Simulation summary

Cr23C6 (No. 225) by r2SCAN meta-GGA => asymptotic Curie temperature -2710 K
Na6FeBr6Cl2 (Fm-3m) by r2SCAN+U+rVV10 => asymptotic Curie temperature -5.1 K
MnLaN2 (No. 59) by r2SCAN meta-GGA => asymptotic Curie temperature -965 K
CoCrP (No. 62) by r2SCAN meta-GGA => asymptotic Curie temperature -545 K
CaCoHf2N4 (Cmcm) by r2SCAN meta-GGA => asymptotic Curie temperature -404 K
TaHfFeO6 (No. 102) by r2SCAN+U => asymptotic Curie temperature -24 K
VMn3Mg2S8 (No. 12) by r2SCAN meta-GGA => asymptotic Curie temperature -17 K
RhCaBa2O6 (No. 225) by r2SCAN meta-GGA => asymptotic Curie temperature -219 K
MoMnSr2N4 (No. 59) by r2SCAN meta-GGA => asymptotic Curie temperature -464 K
TcAgCsF6 (No. 163) by r2SCAN meta-GGA => asymptotic Curie temperature -3.0 K
CuIrTaO6 (Pc) by r2SCAN+U => asymptotic Curie temperature -55 K
PtV6Sb (No. 200) by r2SCAN meta-GGA => asymptotic Curie temperature -3.9 K